DFT results

At the DFT (r2SCAN) level, cubic Zr4Co7Ge6 (Im-3m) shows a cell volume (Z = 2) of 479.3 Å³ and a volume per atom of 14.10 Å³.